monoclinic W2InLiO8 (C2/c) / DFT (r2SCAN) / average frequency weighted by the Li partial VDOS 283 cm^-1 / average frequency weighted by the In partial VDOS 168 cm^-1 / average frequency weighted by the W partial VDOS 195 cm^-1 / average frequency weighted by the O partial VDOS 478 cm^-1
monoclinic ScKRb2F6 / DFT (r2SCAN) / average frequency weighted by the Rb partial VDOS 72 cm^-1 / average frequency weighted by the K partial VDOS 160 cm^-1 / average frequency weighted by the Sc partial VDOS 315 cm^-1 / average frequency weighted by the F partial VDOS 232 cm^-1
tetragonal SnFeCu2S4 (P-42m) / DFT (r2SCAN) / first moment of the normalized phonon density of states 199 cm^-1 / Debye temp. (from avg. phonon frequency) 382 K / max. phononic bandgap width 74 cm^-1 / ZPVE 37.1 meV atom⁻¹ / constant-volume specific heat (Cv, 298 K) 0.423 J g⁻¹ K⁻¹
tetragonal CaSrSb (I4/mmm) / r2SCAN+rVV10 / average frequency weighted by the Sr partial VDOS 97 cm^-1 / average frequency weighted by the Ca partial VDOS 159 cm^-1 / average frequency weighted by the Sb partial VDOS 92 cm^-1
triclinic C2H7GdO8S (P-1) / r2SCAN+rVV10 / average frequency weighted by the Gd partial VDOS 132 cm^-1 / average frequency weighted by the H partial VDOS 1661 cm^-1 / average frequency weighted by the C partial VDOS 872 cm^-1 / average frequency weighted by the O partial VDOS 485 cm^-1 / average frequency weighted by the S partial VDOS 686 cm^-1
orthorhombic Ga2Ru (Fddd) / DFT (r2SCAN) / average frequency weighted by the Ru partial VDOS 182 cm^-1 / average frequency weighted by the Ga partial VDOS 180 cm^-1
cubic Sc5AgS8 (F-43m) / DFT (r2SCAN) / average frequency weighted by the Ag partial VDOS 84 cm^-1 / average frequency weighted by the Sc partial VDOS 209 cm^-1 / average frequency weighted by the S partial VDOS 237 cm^-1
hexagonal Ca5P3O12Br (P63/m) / DFT (r2SCAN) / average frequency weighted by the Ca partial VDOS 205 cm^-1 / average frequency weighted by the P partial VDOS 642 cm^-1 / average frequency weighted by the O partial VDOS 491 cm^-1 / average frequency weighted by the Br partial VDOS 117 cm^-1